Simulation summary

At the PBEsol level, Ti3Si (space group #59) shows a unit-cell volume (Z = 2) of 120.8 Å³.
According to MACE-MPA-0 (machine-learned potential), Sr4BiSb (space group #63) has a unit-cell volume of 928.2 Å³ and a number of formula units Z of 4.